Simulation summary

Calculations on W4TeS7 in R3m with r²SCAN+D4 yield a barrier to sliding of 1.42 meV/Å² and a barrier to sliding, at the harder gap if there are two of 1.42 meV/Å².
Calculations on ordered GeSe0.75S0.25 in P-1 with r²SCAN+D4 yield a barrier to sliding of 5.30 meV/Å².
With r²SCAN+rVV10, we obtain for Co2PdNb4S12 in C2/m a barrier to sliding of 4.62 meV/Å² and a barrier to sliding, at the harder gap if there are two of 4.62 meV/Å².
Calculations on Ta2VSe2S4 in C2/m with r²SCAN+rVV10 yield a barrier to sliding of 2.75 meV/Å² and a barrier to sliding, at the harder gap if there are two of 2.75 meV/Å².
Calculations on scandium(II) chloride in P6_3/mmc with r²SCAN+D4 yield a barrier to sliding of 0.76 meV/Å² and a barrier to sliding, at the harder gap if there are two of 0.76 meV/Å².